{"formula": "HfSc3Co2", "sg": "No. 42", "xc": "PBEsol+DMFT", "linear specific heat coefficient γ [mJ/(mol K²)]": 21.384}
{"formula": "Co3Al", "sg": "No. 139", "xc": "PBEsol+DMFT", "linear specific heat coefficient γ [mJ/(mol K²)]": 114.44}
{"formula": "WV2S6", "sg": "No. 148", "xc": "PBEsol+DMFT", "linear specific heat coefficient γ [mJ/(mol K²)]": 24.930}
{"formula": "Ti2RhPt", "sg": "No. 123", "xc": "PBEsol+DMFT", "linear specific heat coefficient γ [mJ/(mol K²)]": 14.068}
{"formula": "PdPt2AsTe", "sg": "No. 11", "case": "keeping the PdNi2AsTe lattice", "xc": "PBEsol+DMFT", "linear specific heat coefficient γ [mJ/(mol K²)]": 6.405}
{"formula": "ordered Cr2In0.5Ga0.5", "sg": "No. 129", "xc": "PBEsol+DMFT", "linear specific heat coefficient γ [mJ/(mol K²)]": 17.715}
{"formula": "TiNb2Si2", "sg": "No. 127", "xc": "PBEsol+DMFT", "linear specific heat coefficient γ [mJ/(mol K²)]": 2.995}
{"formula": "RuCo8", "sg": "I4/mmm", "xc": "PBEsol+DMFT", "linear specific heat coefficient γ [mJ/(mol K²)]": 73.665}
{"formula": "Co2NiAg3", "sg": "No. 156", "xc": "PBEsol+DMFT", "linear specific heat coefficient γ [mJ/(mol K²)]": 74.46}
{"formula": "MoAg3", "sg": "No. 47", "xc": "PBEsol+DMFT", "linear specific heat coefficient γ [mJ/(mol K²)]": 9.196}
{"formula": "ScNb2B6", "sg": "No. 191", "xc": "PBEsol+DMFT", "linear specific heat coefficient γ [mJ/(mol K²)]": 4.905}
{"formula": "TaCoCu2Al4", "sg": "No. 123", "xc": "PBEsol+DMFT", "linear specific heat coefficient γ [mJ/(mol K²)]": 13.984}